r2SCAN gives Na5PuO6 [C2/m] a d_NN(Pu–O) of 1.98 Å and a d_NN(Na–O) of 2.32 Å.

r²SCAN+SOC gives Li3NbO4 (lithium orthoniobate) [I4/mmm, tetragonal] a spin splitting ΔE_VB of 0.00 meV, a valence-band linear Rashba/Dresselhaus spin-splitting coefficient of 0.00 eV Å, a conduction band spin-splitting energy of 0.00 meV and a coefficient α of the linear-in-k spin splitting in the conduction band of 0.00 eV Å.

r2SCAN gives Sc6AsS3 (1 0 -3) [P21/m, monoclinic] an E_vac − E_F of 3.18 eV.

r²SCAN+rVV10 gives C14H14BrNO3 [P-1] a distance to the convex hull of 200 meV/atom, an atomisation energy per atom of 4.95 eV per atom and a mass density of 1.69 g/cm³.